Calculated properties

crystal & symmetry & method & result \\
\hline
Ga1 Li2 Rh1 & No. 216 & LDA & unit-cell volume 201.7 Å³; number of atoms in the cell 16 \\
LiZnP & F-43m & AM05 & unit-cell volume (Z = 4) 185.4 Å³ \\
Al1 Bi2 Ga1 & No. 40 & MACE-MPA-0 (machine-learned potential) & unit-cell volume 1050 Å³; number of formula units Z 8 \\
ordered Hf₀.₅Zr₀.₅Cl₂Br₂ & No. 3 & PET-MAD-S 1.6+D3(BJ) (machine-learned potential) & unit-cell volume 300.6 Å³; number of atoms in the cell 10; volume per atom 30.06 Å³ \\